Task: estimate the r2SCAN+rVV10 result for Ba₂SiSe₂S₂ (space group P2₁/m).
Answer: gap slope with pressure -65.8 meV/GPa, computed gap slope with log volume 2.01 eV, computed least direct gap slope with log volume 1.95 eV and hydrostatic bulk modulus 30.6 GPa

Task: estimate the rVV10 result for TaV₅Rh₂ (space group P4̄m2).
Answer: volume 14.5 Å³/atom